Calculations on tetragonal AlAg2BS4 (No. 82) with BSE on r2SCAN yield a B K-edge linear dichroism of 3.70 Mb.